Simulation summary

Sc3HfTiN5 [R3m] was studied in r²SCAN, where its V/N equals 11.0 Å³/atom.

Within r2SCAN+rVV10, Fm-3m Au(111) on P63/mmc CuAlO2(11-20), fit 2 (remark: this method failed a lab check: work of separation) is found to have a work of separation of 1.11 J/m².

Within r²SCAN, the La6Sn2Si (011) surface [Amm2] (terminated by Sn over La and, on the other side, terminated by La over Si) is found to have a surface energy averaged over both terminations of 0.90 J/m² and a mean tensile surface stress averaged over in-plane directions of 0.0 N/m.

Within r²SCAN, Na2Ag2HfSe4 [C2/m] is found to have a formation energy relative to the convex hull of 73 meV per atom, an E_coh per atom of 3.70 eV atom⁻¹, a ρ_calc of 5.99 g/cm³ and a formation energy with SOC of -0.992 eV atom⁻¹.

Sc4In3N7 [I4/mmm] (57% unlike-species pairs, I4/mmm ordering) was studied in vdW-DF-C09, where its electron effective mass equals 0.29 mₑ.

Within r²SCAN, YBiO3 [R3c] (remark: signs depend on the cell's orientation) is found to have a linear electrooptic coefficient r33 (ionic term) of -11.6 pm/V, a linear electrooptic coefficient r13 (ionic term) of -10.4 pm/V, a linear electrooptic coefficient r51 (ionic term) of -9.41 pm/V and a linear electrooptic coefficient r22 (ionic term) of -5.58 pm/V.

Within r2SCAN+rVV10, BaSb2S4 [Cc] is found to have a Ba-site Vzz of 6.20 ×10²¹ V/m², a Ba-site field-gradient asymmetry parameter of 0.31, an absolute value of eQV_zz/h at the barium nucleus of 35.4 MHz and a highest Ba NQR frequency of 18.0 MHz.

A Gd_Ga center in ZnInGaO4 [R3m] was studied in DD-RSH-CAM (remark: 4f levels left out), where its transition level ε(0/+) measured from the VBM equals 0.96 eV and its transition level ε(0/+) measured down from the CBM equals 3.51 eV.

Within r2SCAN+rVV10, the SrAg2Te2 (10-12) surface [P-3m1] (terminated by Te over Ag, from the bulk band edges) is found to have a surface ionisation energy of 4.76 eV.

Within r²SCAN, Mg2Fe3Al [R-3m] (remark: doubtful) is found to have a heat of formation of 0.04 eV atom⁻¹.

KNaThCl6 [Cm] (in the unit cell of KNaPuCl6) was studied in HSE, where its calculated Eg equals 6.50 eV.

Within r²SCAN, ScPd3Al2 [P4/mmm] is found to have an average Bader volume of Sc of 11.1 Å3, an average Bader volume of Pd of 22.6 Å3 and an average Bader volume of Al of 6.6 Å3.

Within r2SCAN+rVV10, Y6SnSe5 [C2/m] is found to have an unscreened Drude plasma frequency ħω_p of 4.33 eV, a lowest unscreened intraband plasma energy over electric-field directions of 4.23 eV, a lowest plasmon energy of 15.65 eV, an absorptance averaged over the solar spectrum in the opaque limit of 49 %, a visible light transmission (VLT) through a 10 nm film of 55 % and a bandwidth of hyperbolic dispersion of 0.00 eV.

When ZnO (hexagonal) is measured, the band gap is 3.2 eV (300 K, direct). rock-salt ZnO [Fm-3m] was studied in AK13, where its calculated Eg equals 1.85 eV.

Within r²SCAN, YPd2Al [R-3m] is found to have a bandwidth of hyperbolic dispersion of 0.00 eV and an average interband ε₂ between 800 and 2500 nm of 15.

Within r²SCAN, Ba2PbAmO6 [P-1] is found to have a formation energy relative to the convex hull of 0.0 meV per atom, an E_coh per atom of 5.13 eV atom⁻¹, a ρ_calc of 8.40 g/cm³ and a formation energy with SOC of -2.529 eV atom⁻¹.

Ta6Si5 [Ibam] was studied in r²SCAN, where its V/N equals 15.5 Å³/atom.

Within r2SCAN+rVV10, Bi2Sn2Te5 [P-3m1] (300 K) is found to have a lattice thermal conductivity of 1.4 W/(m K), an isotopically pure lattice thermal conductivity of 1.5 W/(m K), a lattice thermal conductivity of a polycrystal with 100 nm grains of 1.2 W/(m K), a lattice thermal diffusivity of 1.2 mm²/s, a volumetric heat capacity at constant volume of 1.20 MJ/(m³ K) and a heat-capacity-weighted relative anharmonic linewidth (% of phonon frequency) of 1.8.

Mobile electrons in glaserite-type K3LuV2O8 was studied in HSE06+SOC, where its S (900 K, doping 1e+18 cm⁻³) equals -766 μV/K, its S (900 K, doping 1e+19 cm⁻³) equals -568 μV/K, its S (900 K, doping 1e+20 cm⁻³) equals -371 μV/K and its S (900 K, doping 1e+21 cm⁻³) equals -182 μV/K.

Al2Te3 [I4_1md] was studied in SOGGA, where its electron effective mass equals 0.35 mₑ.

Within r²SCAN, BaPd2Si [Pnma] is found to have an interband imaginary permittivity ε″ at 3 eV of 10 and an interband imaginary permittivity ε″ at 5 eV of 4.9.

Cu substituting for Pt (site 2 of 3) in Pt3Al [P4/mbm] (1 in 24) was studied in HSE, where its near-Fermi-level density of states (DOS, window half-width ≈ 0.4 eV) equals 0.371 states/eV per atom.

Pt2Cu3Au3 [Pm] (33% unlike-species pairs, Pm ordering) was studied in TM (remark: doubtful: it includes the strain energy of another functional's geometry), where its energy difference ΔE with respect to the P2/m arrangement having 67% dissimilar-atom pairs equals 45.53 meV per atom.

Within r²SCAN, NbCr2 on GaN(0001) is found to have an interfacial energy σ of 1.47 J/m².